DFT results

Formula	Symmetry	Method	Result
trigonal dititanium carbide	R-3m, rhombohedral	r2SCAN meta-GGA	unit-cell volume (hexagonal axes) 118.8 Å³; number of atoms in the cell 9
YInTiO5	Pnma	r2SCAN meta-GGA	unit-cell volume (Z = 4) 396.8 Å³
orthorhombic ordered Hf$_{0.2}$Zr$_{0.8}$N	Immm, orthorhombic	PET-OMAD-S (machine-learned potential)	volume of the unit cell (20 atoms) 233.9 Å³
CrIn2Se2S2	Imma	r2SCAN meta-GGA	volume of the unit cell 660.9 Å³; number of atoms in the cell 28
trigonal Mg$_2$BaPAs	P3m1, trigonal	PET-OMat-S (machine-learned potential)	volume of the conventional unit cell (Z = 1) 132.7 Å³; volume per atom 26.54 Å³
luzonite Cu$_3$AsS$_4$	-	r2SCAN meta-GGA	unit cell volume 289.8 Å³; number of atoms in the cell 16
orthorhombic ordered CGe$_{0.4}$Si$_{0.6}$	Imm2, orthorhombic	r2SCAN meta-GGA	cell volume (20 atoms) 247.1 Å³
monoclinic magnesium sulfide (MgS)	Cm, monoclinic	MS1	volume of the unit cell 273.6 Å³; number of formula units Z 6
monoclinic HfZr$_2$TiO$_8$ (hafnium zirconium titanium oxide)	Cm, monoclinic	GGA-PBE	cell volume 330.3 Å³; number of atoms in the cell 24
orthorhombic WTa$_2$Ru$_5$ intermetallic	Fmm2, orthorhombic	PET-OMAD-S (machine-learned potential)	unit cell volume 469.2 Å³; number of atoms in the cell 32
rhombohedral ordered In$_{0.75}$Al$_{0.25}$N	R3m, rhombohedral	GFN1-xTB (tight binding)	unit cell volume (hexagonal axes) 386.3 Å³; number of atoms in the cell 24; volume per atom 16.10 Å³
monoclinic Pb$_4$CdTe$_5$ (lead cadmium telluride)	C2/m, monoclinic	GFN1-xTB (tight binding)	unit cell volume 599.4 Å³; number of atoms in the cell 20
hexagonal GaSn intermetallic	P-6m2, hexagonal	DFT-LDA	unit cell volume 131.9 Å³; number of formula units Z 3
tetragonal Nb$_5$WSi$_4$ (niobium tungsten silicide)	P4/mmm, tetragonal	GGA-PBEsol	unit cell volume 155.4 Å³; number of formula units Z 1; volume per atom 15.54 Å³
NiFe2Cl8	C2/m	r²SCAN+U+rVV10	volume of the conventional unit cell (Z = 2) 544.1 Å³; volume per atom 24.73 Å³
monoclinic barium metavanadate (BaV$_2$O$_6$)	C2/m, monoclinic	r²SCAN+rVV10	volume of the conventional unit cell (Z = 2) 241.4 Å³
rhombohedral Nb$_2$Ni$_3$Co intermetallic	R-3m, rhombohedral	DFT-LDA	conventional cell volume (hexagonal axes, Z = 3) 218.1 Å³
HfVO4	P-4m2	DFT-LDA	conventional cell volume (6 atoms) 58.20 Å³
trigonal PdNi$_6$Au$_3$Sn$_2$ intermetallic	P-3m1, trigonal	SevenNet-0 (machine-learned potential)	cell volume V (12 atoms) 174.7 Å³
monoclinic Sc$_2$InSe$_4$ (scandium indium selenide)	C2/m, monoclinic	r2SCAN meta-GGA	unit cell volume (28 atoms) 719.3 Å³; volume per atom 25.69 Å³
orthorhombic Al$_4$In$_4$SbAs$_7$	P222$_1$, orthorhombic	r²SCAN+rVV10	volume of the unit cell 833.3 Å³; number of formula units Z 2
fluorite-type cobalt disilicide	Fm-3m, cubic	PW91	volume of the conventional unit cell (Z = 4) 154.4 Å³
Ag2AlAsS4	P1	PET-MAD-S 1.6 (machine-learned potential)	cell volume V 176.3 Å³; number of atoms in the cell 8
tetragonal Fe$_2$CoNi intermetallic	P4/mmm, tetragonal	EAM (force field)	unit cell volume (Z = 1) 45.81 Å³